Calculations on YAg<sub>2</sub>In (space group I4/mmm, no. 139) with GGA-PBEsol yield a cell volume V of 162.8 Å³ and a number of atoms in the cell of 8.

With r²SCAN+rVV10, we obtain for Mg<sub>4</sub>SnO<sub>5</sub> (space group I4/mmm, no. 139) a cell volume (Z = 16) of 1757 Å³ and a volume per atom of 10.98 Å³.

Calculations on Ni<sub>2</sub>Cu<sub>4</sub>Al<sub>7</sub>Sn (space group Pm, no. 6) with r²SCAN yield a unit cell volume (14 atoms) of 199.4 Å³.

With r²SCAN, we obtain for NaNiTiF7 (space group Imma) a conventional cell volume (40 atoms) of 567.2 Å³.